Calculated properties

Crystal, Space group, Functional, Result
Sc3Rh2Ge3, Cmcm, r2SCAN, unit cell volume (Z = 4) 561.0 Å³; volume per atom 17.53 Å³
hexagonal AlTe, "P63/mmc, No. 194", r2SCAN+D3(BJ)-ATM, unit cell volume 197.6 Å³; number of atoms in the cell 8
orthorhombic BTi, "Pnma, No. 62", PBEsol, unit cell volume (8 atoms) 83.22 Å³; volume per atom 10.40 Å³
cuprite (Cu2O), -, LDA, unit cell volume (Z = 2) 73.12 Å³
rhombohedral AgCu3Se2, "R-3m, No. 166", PBE, unit cell volume (hexagonal axes) 314.2 Å³; number of formula units Z 3
tetragonal Ge2Pt2Th, "P4/nmm, No. 129", r2SCAN, unit cell volume (10 atoms) 190.6 Å³
thortveitite-type In2O7Si2, -, AM05, unit cell volume (Z = 2) 268.3 Å³
orthorhombic Se8TaW3, "Imm2, No. 44", rev-vdW-DF2, unit cell volume (Z = 2) 501.9 Å³
tetragonal EuGaNi2Si, "I4mm, No. 107", PBE, unit cell volume 167.1 Å³; number of atoms in the cell 10
Zr2CS MAX phase, P63/mmc, SevenNet-0 (machine-learned potential), unit cell volume (8 atoms) 125.1 Å³
tetragonal IrNi2Pt2, "I4mm, No. 107", r2SCAN, unit cell volume 133.3 Å³; number of atoms in the cell 10
cubic BaSr, "Fd-3m, No. 227", HISS+SOC, unit cell volume 1002 Å³; number of formula units Z 8
chalcopyrite As2SnZn, -, MACE-MPA-0 (machine-learned potential), unit cell volume (16 atoms) 419.3 Å³
cubic CoReRhSi, "F-43m, No. 216", OFR2, unit cell volume (Z = 4) 206.0 Å³
monoclinic B4Be4Si, "Cc, No. 9", PBE, unit cell volume (36 atoms) 288.4 Å³
Cs2TlSbCl6, Fm-3m, HSE06, unit cell volume 1490 Å³; number of atoms in the cell 40